DFT results

r2SCAN shifted to the HSE06 gap with spin–orbit coupling run on Br5KPb2 [P21/c] finished: static index of refraction (electronic only) = 2.23, optical dielectric constant = 4.99, refractive index at 589 nm = 2.37, long-wavelength Δn = 0.028, birefringence Δn at 589 nm = 0.033, Abbe's number = 11 [lab value: refractive index 2.191 (monoclinic, at 630 nm, middle principal value)]
r2SCAN+rVV10 shifted to the HSE06 gap run on BrCl5Rb2Tc [I4mm] finished: static index of refraction (electronic only) = 1.91, optical dielectric constant = 3.66, refractive index at 589 nm = 1.99, long-wavelength Δn = 0.048, birefringence Δn at 589 nm = 0.067, Abbe's number = 14
r2SCAN+U shifted to the HSE06 gap run on MnO8Sc2Te [Cmmm] finished: static index of refraction (electronic only) = 2.16, optical dielectric constant = 4.68, refractive index at 589 nm = 2.26, long-wavelength Δn = 0.273, birefringence Δn at 589 nm = 0.320, threshold energy for direct absorption of 1 per micrometer = 2.74 eV
r2SCAN+U shifted to the HSE06 gap run on orthorhombic GdO3V finished: static index of refraction (electronic only) = 2.22, optical dielectric constant = 4.92, refractive index at 589 nm = 2.35, long-wavelength Δn = 0.063, birefringence Δn at 589 nm = 0.128, threshold energy for direct absorption of 1 per micrometer = 2.36 eV
r2SCAN shifted to the HSE06 gap run on LiS3Ta [C2/m] finished: static index of refraction (electronic only) = 3.03, optical dielectric constant = 9.19, refractive index at 589 nm = 3.96, long-wavelength Δn = 0.458, birefringence Δn at 589 nm = 0.970, threshold energy for direct absorption of 1 per micrometer = 1.88 eV
r2SCAN shifted to the HSE06 gap with spin–orbit coupling run on Ba3Sr3Bi2N2 [P63/mmc] finished: static index of refraction (electronic only) = 3.04, optical dielectric constant = 9.26, refractive index at 589 nm = 3.40, long-wavelength Δn = 0.033, birefringence Δn at 589 nm = 0.009, threshold energy for direct absorption of 1 per micrometer = 1.14 eV
r2SCAN shifted to the HSE06 gap run on omeiite (As2Os) finished: static index of refraction (electronic only) = 3.97, optical dielectric constant = 15.8, refractive index at 589 nm = 4.57, long-wavelength Δn = 0.546, birefringence Δn at 589 nm = 0.496, threshold energy for direct absorption of 1 per micrometer = 1.60 eV
r2SCAN+rVV10 shifted to the HSE06 gap run on C6H14CuN2O5 [C2/c] finished: static index of refraction (electronic only) = 1.58, optical dielectric constant = 2.50, refractive index at 589 nm = 1.60, long-wavelength Δn = 0.130, birefringence Δn at 589 nm = 0.140, Abbe's number = 60
r2SCAN+U shifted to the HSE06 gap run on F7O5V4 [P1] finished: static index of refraction (electronic only) = 2.02, optical dielectric constant = 4.10, refractive index at 589 nm = 2.15, long-wavelength Δn = 0.560, birefringence Δn at 589 nm = 0.696, Abbe's number = 7.8
r2SCAN shifted to the HSE06 gap run on blossite (Cu2O7V2) finished: static index of refraction (electronic only) = 2.15, optical dielectric constant = 4.62, refractive index at 589 nm = 2.24, long-wavelength Δn = 0.126, birefringence Δn at 589 nm = 0.142, Abbe's number = 15 [lab value: Cu2O7V2 (β, C2/c): refractive index 2.055 (at 589 nm)]
r2SCAN+U shifted to the HSE06 gap run on Ba3MnGe2O8 [P-3m1] finished: static index of refraction (electronic only) = 1.86, optical dielectric constant = 3.47, refractive index at 589 nm = 1.89, long-wavelength Δn = 0.056, birefringence Δn at 589 nm = 0.059, Abbe's number = 42
r2SCAN+rVV10 shifted to the HSE06 gap run on Cl6FrRu [R-3m] finished: static index of refraction (electronic only) = 2.26, optical dielectric constant = 5.10, refractive index at 589 nm = 3.28, long-wavelength Δn = 0.014, birefringence Δn at 589 nm = 0.613, threshold energy for direct absorption of 1 per micrometer = 1.80 eV
r2SCAN shifted to the HSE06 gap run on RbAmW2O8 [C2/c] finished: static index of refraction (electronic only) = 2.00, optical dielectric constant = 3.99, refractive index at 589 nm = 2.03, long-wavelength Δn = 0.060, birefringence Δn at 589 nm = 0.066, Abbe's number = 39
r2SCAN shifted to the HSE06 gap run on BeEuO5Sm2 [P21/c] finished: static index of refraction (electronic only) = 2.07, optical dielectric constant = 4.28, refractive index at 589 nm = 2.15, long-wavelength Δn = 0.044, birefringence Δn at 589 nm = 0.048, threshold energy for direct absorption of 1 per micrometer = 2.63 eV
r2SCAN shifted to the HSE06 gap run on SrTaO2N [Cc] finished: static index of refraction (electronic only) = 2.39, optical dielectric constant = 5.71, refractive index at 589 nm = 2.55, long-wavelength Δn = 0.330, birefringence Δn at 589 nm = 0.507, threshold energy for direct absorption of 1 per micrometer = 2.54 eV
r2SCAN+U shifted to the HSE06 gap run on Ba3Hf2MoO9 [C2/m] finished: static index of refraction (electronic only) = 2.17, optical dielectric constant = 4.73, refractive index at 589 nm = 2.26, long-wavelength Δn = 0.038, birefringence Δn at 589 nm = 0.056, threshold energy for direct absorption of 1 per micrometer = 3.21 eV
r2SCAN+U shifted to the HSE06 gap run on F6FeIn2Na [Fm-3m] finished: static index of refraction (electronic only) = 1.84, optical dielectric constant = 3.40, refractive index at 589 nm = 1.91, Abbe's number = 15, threshold energy for direct absorption of 1 per micrometer = 3.04 eV, theoretical blueshift of the absorption onset from the bandgap = 0.09 eV
r2SCAN+rVV10 shifted to the HSE06 gap run on Br3NbS [C2/c] finished: static index of refraction (electronic only) = 2.39, optical dielectric constant = 5.72, refractive index at 589 nm = 2.68, long-wavelength Δn = 0.372, birefringence Δn at 589 nm = 0.604, threshold energy for direct absorption of 1 per micrometer = 2.04 eV
r2SCAN+rVV10 shifted to the HSE06 gap run on Cl2MgO2Pb2 [C2/m] finished: static index of refraction (electronic only) = 2.08, optical dielectric constant = 4.31, refractive index at 589 nm = 2.14, long-wavelength Δn = 0.052, birefringence Δn at 589 nm = 0.057, Abbe's number = 22
r2SCAN shifted to the HSE06 gap run on ordered Ba0.5Ca0.5Al2O4 [Imm2] finished: static index of refraction (electronic only) = 1.67, optical dielectric constant = 2.80, refractive index at 589 nm = 1.69, long-wavelength Δn = 0.011, birefringence Δn at 589 nm = 0.012, Abbe's number = 60
r2SCAN+rVV10 shifted to the HSE06 gap run on Bi2Rb3SmTe6 [C2/m] finished: static index of refraction (electronic only) = 2.97, optical dielectric constant = 8.83, refractive index at 589 nm = 3.68, long-wavelength Δn = 0.333, birefringence Δn at 589 nm = 0.785, threshold energy for direct absorption of 1 per micrometer = 2.47 eV
r2SCAN shifted to the HSE06 gap with spin–orbit coupling run on BiCsSSe [R3m] finished: static index of refraction (electronic only) = 2.96, optical dielectric constant = 8.78, refractive index at 589 nm = 3.73, long-wavelength Δn = 0.301, birefringence Δn at 589 nm = 0.738, threshold energy for direct absorption of 1 per micrometer = 1.74 eV
r2SCAN shifted to the HSE06 gap run on BaPuV2O8 [C2/m] finished: static index of refraction (electronic only) = 1.90, optical dielectric constant = 3.62, refractive index at 589 nm = 1.95, long-wavelength Δn = 0.070, birefringence Δn at 589 nm = 0.070, Abbe's number = 28
r2SCAN+U shifted to the HSE06 gap run on FeLaO6Po [P-31c] finished: static index of refraction (electronic only) = 2.08, optical dielectric constant = 4.32, refractive index at 589 nm = 2.16, long-wavelength Δn = 0.090, birefringence Δn at 589 nm = 0.112, Abbe's number = 15